Calculated properties

Calculations on Sr2BiFeO6 (I4/m, tetragonal) with r2SCAN yield a Weiss constant θ of -510 K.

Calculations on V2CoSi (Ama2, orthorhombic) with r2SCAN yield a Weiss constant θ of 117 K.